First-principles data

Within r2SCAN, Cu3NiLa3 (space group #12) is found to have a resistivity times mean free path along worst axis of 40.2 ×10⁻¹⁶ Ω m².